Simulation summary

Formula	Symmetry	System	Method	Result
Ga7P6As	R3m	neutral P-on-Ga antisite (site 2 of 7), 42-atom cell	HISS	calculated widest gap near the Fermi level 0.813 eV; calculated gap between filled and empty levels 0.487 eV
yttrium carbonate	I213, cubic	-	HSE06	electronic permittivity 2.56; refractive index 1.60; birefringence 0.000; reflectance below the gap 0.053; electronic polarisability 15.5 Å³ per formula unit
KZn(BH4)3	R3, rhombohedral	-	r2SCAN	energy of formation -0.20 eV per atom
CaAu2Sn3	C2/m	-	r2SCAN	elastic constant (C46) -6.9 GPa